[r²SCAN + spin-orbit coupling] C12H10Cl2N2O6 [P-1, No. 2]: SOC-induced valence-band spin splitting = 0.00 meV, k-linear spin-splitting coefficient of the valence band = 0.00 eV Å, spin-splitting energy ΔE (CB) = 0.00 meV, k-linear conduction-band spin-splitting coefficient = 0.00 eV Å
[r²SCAN] CuAu5Zn4 intermetallic [P4/mmm, No. 123]: Cu-3d N(EF) per eV per Cu atom = 0.10, Au-5d N(EF) per eV per Au atom = 0.062, Zn-3d N(EF) per eV per Zn atom = 0.005
[r²SCAN] titanium vanadium silicide Ti2VSi6 [C222, No. 21]: cell volume per atom = 13 Å³/atom
[r²SCAN] lanthanum magnesium chromium hydride LaMg2CrH8 [P-3m1, No. 164]: electron DOS effective mass = 1.3 m_e, effective density of states in the conduction band at 300 K = 3.9e+19 cm^-3, energy offset of the next same-spin conduction band = 0.43 eV, hole effective mass = 2.2 m_e, DOS effective mass m*_DOS (holes) = 5.9 m_e, effective density of states in the valence band at 300 K = 3.6e+20 cm^-3
[r²SCAN] magnesium zinc oxide Mg2ZnO3 [P-3m1, No. 164], at 600 kelvin: a-axis κph within one 100 nm crystallite = 6.1 W/(m·K), intragrain lattice thermal conductivity along b for a grain size of 100 nm = 6.1 W/(m·K), grain-interior phonon thermal conductivity parallel to c at 100 nm grain size = 3.0 W/(m·K)
[HSE] barium niobium oxide Ba2Nb5O9 [P4/mmm, No. 123], biaxially strained by +1% in the (001) plane: calculated energy gap = 0.0 eV
[r²SCAN] AlMn2B2 MAB phase, +2% [100] uniaxial strain: lowest zone-center optical phonon frequency (negative if imaginary) = 229.2 cm⁻¹
[HSE06 + spin-orbit coupling] lead titanium oxide PbTi2O5 [Pmmn, No. 59], holes: S (900 K, doping 1e+18 cm⁻³) = 753 μV K⁻¹, S (900 K, doping 1e+19 cm⁻³) = 555 μV K⁻¹, S (900 K, doping 1e+20 cm⁻³) = 358 μV K⁻¹, S (900 K, doping 1e+21 cm⁻³) = 169 μV K⁻¹
[r²SCAN] molybdenum nitride Mo2N [R-3m, No. 166] (remark: metallic, and in good metals electrons carry most of the heat): electronic thermal conductivity at 300 K from the Wiedemann–Franz law (PBEsol) = 25 W/(m·K), B/G = 3.39, longitudinal sound velocity vL = 6.90 km/s, transverse acoustic velocity = 3.17 km/s, average sound speed v_avg = 3.58 km/s, Debye temperature = 466 K, theoretical minimum κL = 1.4 W/(m·K)
[r²SCAN+rVV10] Pd2PtTe3Se3 [R3, No. 146], 2D sheet, 3 monolayers: energy of cleavage = 0.7 J m-2
[r²SCAN] orthorhombic NiGe [Pnma, No. 62], dilute limit of Ba doping (remark: it replaces Ge; with a chemical potential of -0.23 eV for the replaced atom): solution enthalpy referenced to the pure solute element = 2.53 eV
[HSE] rock-salt CeSb: calculated energy gap = 0.0 eV [observed: band gap 0 eV (a metal, no gap)]